DFT results

According to BEEF-vdW, tetragonal Co2FeSi (space group P42/mmc) (remark: another spin order may be lower) has a magnetic moment of 5.08 μB/formula unit.
At the rev-vdW-DF2+U level, tetragonal NdOs2Al2B (space group P4/mmm) (remark: another spin order may be lower) shows a magnetic moment of 3.61 μB/formula unit.
At the PBEsol level, Ti2Nb3VN6 (space group Cm) shows a magnetic moment of 0.00 μB/formula unit.
At the r2SCAN level, rhombohedral Mg2In3CrS8 (space group R-3m) shows a magnetic moment of 0.00 μB/formula unit.
At the PBE level, C15 ZrZn2 (space group Fd-3m) shows a magnetic moment of 0.88 μB/formula unit.
According to r2SCAN+rVV10, tetragonal RbIn9As8Te2 (space group P-4m2) has a magnetic moment of 0.00 μB/formula unit.
According to PBE+U, rhombohedral Gd2Pt6Al3 (space group R-3c) (remark: another spin order may be lower) has a magnetic moment of 14.27 μB/formula unit.
At the r2SCAN level, tetragonal MnCu8 (space group I4/mmm) shows a magnetic moment of 0.00 μB/formula unit.